Ga2GeSe (space group I-42d); hybrid DFT (HSE06); theoretical smallest direct band-gap energy Eg,dir 1.19 eV
BaCo4InO7 (space group P1); r2SCAN+U; root-mean-square displacement of Ba along one axis at 0 K 0.043 Å; root-mean-square displacement of Co along one axis at 0 K 0.043 Å; root-mean-square displacement of In along one axis at 0 K 0.034 Å; root-mean-square displacement of O along one axis at 0 K 0.063 Å
HfCoRu2B (space group P4/mmm); DFT (r2SCAN); principal component of the electric field gradient at the hafnium site -6.70 ×10²¹ V/m²; Hf quadrupolar asymmetry parameter ηQ 0.00; absolute value of eQV_zz/h at the hafnium nucleus 546 MHz; highest nuclear quadrupole resonance frequency of hafnium 117 MHz; principal component of the electric field gradient at the cobalt site -4.27 ×10²¹ V/m²; Co quadrupolar asymmetry parameter ηQ 0.00
orthorhombic NdBO3(1 0 0) slab, BO3 termination above Nd; DFT (r2SCAN) (remark: 4f levels left out); offset of occupied surface levels above the VB edge 0.40 eV; depth of empty surface states below the conduction band minimum 0.40 eV; mean in-plane tensile surface stress 0.9 N/m
MgNiSnO4(1 0 1) slab (space group Imma), half a plane of Ni termination above Mg, from the bulk band edges; r2SCAN+U; surface electron affinity 2.19 eV
Ta2V4FeIr (space group Pm); MACE-MPA-0 (machine-learned potential); ΔEf -0.26 eV/atom
W2NiAl3 (space group R-3m); hybrid DFT (HSE06); minimum optical phonon frequency ω_min at the Γ point (imaginary modes negative) 115.2 1/cm
Ca3SiO5 (space group P63mc), 600 K; DFT (r2SCAN); κL 2.0 W/m-K; lattice thermal conductivity κl in the absence of isotopic disorder 2.0 W/m-K; phonon thermal conductivity κph in grains of size 100 nm 1.8 W/m-K; phonon thermal diffusivity 0.71 mm²/s; volumetric heat capacity at constant volume 2.78 MJ/(m³ K); anharmonic phonon linewidth as a percentage of phonon frequency (weighted by heat capacity) 5.5
TiCoAl (space group P63/mmc), Zn-for-Al substitution (ZnAl) (site 1 of 2), site fraction 1/12; DFT (r2SCAN) (remark: doubtful: the average over energy may be far from the value at the Fermi level itself, and can even change the other way); electronic density of states near the Fermi level (within about 0.4 eV) 0.369 states/eV per atom
Sr2Ag4SnBi3 (space group P-4m2); r2SCAN+rVV10; L* value 70; CIELAB red-green coordinate a* 0.00; CIELAB b* -2; metric chroma C*ab 2
Cs2CdCl2F2 (space group I4/mmm); r2SCAN+rVV10; theoretical VBM–CBM gap 4.40 eV
GeVO4F (space group P21/m); r2SCAN+rVV10; bulk elastic modulus 77 GPa
a-Ti33.33O66.67 (at.%), S-for-Ti substitution (STi); hybrid DFT (HSE06) (remark: this method missed its lab check; a learned potential made the glass; only 2 of 6 sites gave a value); standard deviation of the vertical -1 → 0 trap level above the valence band edge, taken over sites 0.00 eV
C13H16O3 (space group P21); hybrid DFT (HSE06); theoretical VBM–CBM gap 5.50 eV
Cs2CaZn2S4 (space group C2/m); hybrid DFT (HSE06); theoretical VBM–CBM gap 3.71 eV
LaCo5P3 (space group Cmcm), neutral P-site vacancy (VP), Wyckoff site 8f, x = 0, y = 0.38, z = 0.54, P-rich chemical potential; DFT (r2SCAN); formation energy 3.93 eV
ScPuCl6 (space group C2/m); hybrid DFT (HSE06); theoretical smallest direct band-gap energy Eg,dir 3.59 eV
Ge4As2Te7 (space group R-3m); r2SCAN+rVV10; V/N 27.1 Å3/atom
Sc4Zr3O12 (space group P1); DFT (r2SCAN); max. thickness-shear k² 0.0 %; maximum e31,f of a clamped film 0.16 C/m²; energy-harvesting figure of merit FOM_max 0.12 GPa
CuSbS2 (space group Pnma); r2SCAN+rVV10 shifted to the HSE06 gap; theoretical onset energy in excess of the band gap Eg 0.15 eV; absorption threshold for vertical transitions at α = 10 μm⁻¹ 2.01 eV; α_direct at λ = 589 nm 18 per μm; ideal solar cell efficiency η (thickness L = 0.5 μm, direct absorption) 27.3 %
tetragonal TiAl3 (001)/fcc Co (100); r2SCAN+rVV10; W_sep 4.25 J/m2; minimum distance across the interface d_min 2.38 Å; Φ(TiAl3) − Φ(Co) -0.202 eV
Cu2BeSiS4 (space group I-42m), Al-for-Be substitution (AlBe); DD-RSH-CAM; (+1/−1) CTL above the VBM 2.63 eV; (+1/−1) CTL below the CBM 0.66 eV
Ba3MnSn2O9 (space group P-3m1), 300 K; r2SCAN+U; frequency below which phonons contribute 50% of κL 63 1/cm; frequency below which phonons contribute 90% of κL 203 1/cm
Sc8Co7Rh (space group Pm-3m); DFT-LDA; bulk elastic modulus 148 GPa
Sn3Se2Te (space group C2/c); DFT (PBEsol); bulk elastic modulus 52 GPa
Sr2Au3In4Sn (space group P-4m2); DFT (r2SCAN); ΔEf -0.57 eV/atom
Cs2MoI6 (space group Fm-3m); r2SCAN+U+rVV10; magnetic moment per atom 0.00 Bohr magnetons per atom
Sr2BiFeO6 (space group P21/c); hybrid DFT (HSE06); theoretical VBM–CBM gap 1.94 eV
ordered In0.25Ga0.75Te0.75Se0.25 (space group P3m1); r2SCAN+D3(BJ); hole effective mass (harmonic mean over directions) 0.234 m0
Cu2SiO3 (space group Pmmn); DFT (r2SCAN); magnetic moment per atom 0.00 Bohr magnetons per atom
Ca4ScTe5 (space group I4/mmm); r2SCAN+rVV10; stiffness coefficient c11 83.2 GPa; stiffness coefficient c12 41.3 GPa; stiffness coefficient c13 13.6 GPa; stiffness coefficient c33 107 GPa; stiffness coefficient c44 21.4 GPa; stiffness coefficient c66 48.1 GPa
BeGeN2 (space group Pmc21), bands: hse06, direction: fastest, kelvin: 300, field: 100, length: 50; ensemble Monte Carlo (on r2SCAN's valleys corrected by HSE06); μe along the field (Monte Carlo) 1100 cm² V⁻¹ s⁻¹